DFT results

According to r²SCAN, RaSr₂Se₃ (P3̄m1, trigonal) has a unit cell volume of 202.7 Å³ and a number of formula units Z of 1.

At the LDA level, ScPd2Cd (Fm-3m) shows a volume of the conventional unit cell of 260.4 Å³ and a number of formula units Z of 4.

At the MACE-MPA-0 (machine-learned potential) level, Mg₄Zn₃O₇ (R3̄m, rhombohedral) shows a unit cell volume (hexagonal axes) of 415.4 Å³, a number of formula units Z of 3 and a volume per atom of 9.890 Å³.

At the MACE-MPA-0 (machine-learned potential) level, Ca₁₀MgCd (I4/mmm, tetragonal) shows a conventional cell volume of 918.8 Å³ and a number of atoms in the cell of 24.